Computed values

[r2SCAN meta-GGA] Mg4Ti7VO16 (R-3m), wavelength: 633, thickness: 10: redness a* = 37, yellowness b* = 21, chroma C* = 42, share of sunlight that a flat surface absorbs = 71 %, transmittance of daylight through a film 10 nm thick = 89 %, mean absorption of a small sphere in water from 400 to 700 nm = 13.6 μm² per μm³